When V2FeP3 (R-3c) is calculated with DFT-r2SCAN, the total spin moment is 0.00 μB per formula unit.